With PET-OMAD-S (machine-learned potential), we obtain for Ag1 Cu3 O2 (Cmce, #64) a conventional cell volume (24 atoms) of 331.6 Å³.
Calculations on La1 Rh1 Sn3 (P2/m, #10) with r2SCAN yield a conventional cell volume (Z = 2) of 256.8 Å³.
Calculations on Fe1 Ga1 Ni2 (P4/mmm, #123) with PBEsol yield a conventional cell volume of 45.20 Å³, a number of formula units Z of 1 and a volume per atom of 11.30 Å³.
Calculations on As₂O₅ (arsenic pentoxide) (P2₁2₁2₁, #19) with r2SCAN+rVV10 yield a conventional cell volume (Z = 4) of 338.0 Å³.
Calculations on Bi2 F8 Hg1 (C2/m, #12) with PBEsol yield a conventional cell volume (22 atoms) of 338.7 Å³.
Calculations on Mo1 S2 Se2 Ti1 (P6̄m2, #187) with vdW-DF3-opt2 yield a conventional cell volume (6 atoms) of 117.3 Å³.
With HSE06, we obtain for Bi2 Ge2 Se5 (Cm, #8) a conventional cell volume of 504.3 Å³, a number of formula units Z of 2 and a volume per atom of 28.01 Å³.
With r2SCAN, we obtain for AlC2N (R-3m) a conventional cell volume (hexagonal axes, Z = 3) of 124.0 Å³.
Calculations on Fr1 In1 S2 (C2/c, #15) with MS1 yield a conventional cell volume of 605.6 Å³, a number of atoms in the cell of 16 and a volume per atom of 37.85 Å³.
Calculations on MoBr₃ (molybdenum tribromide) (Pmmn, #59) with revPBE (remark: it relaxed far from the starting structure) yield a conventional cell volume (Z = 4) of 847.0 Å³.
Calculations on MgO (F-43m) with PBE+D3(BJ) yield a conventional cell volume of 95.16 Å³, a number of formula units Z of 4 and a volume per atom of 11.89 Å³.
Calculations on Fe4 Ni1 Pt4 (I4/mmm, #139) with EAM (force field) yield a conventional cell volume of 224.7 Å³ and a number of formula units Z of 2.
Calculations on Ca1 I1 Li1 Te1 (R3m, #160) with PBEsol yield a conventional cell volume (hexagonal axes) of 463.5 Å³, a number of atoms in the cell of 12 and a volume per atom of 38.63 Å³.
With r2SCAN, we obtain for As1 B1 N1 P1 (P3m1, #156) a conventional cell volume of 57.75 Å³ and a number of formula units Z of 1.
With rev-vdW-DF2, we obtain for Sc2 Se1 Te2 (R3m, #160) a conventional cell volume (hexagonal axes) of 822.3 Å³ and a number of formula units Z of 6.
Calculations on Ti1 W3 (Pmm2, #25) with HSE06 yield a conventional cell volume of 128.3 Å³ and a number of atoms in the cell of 8.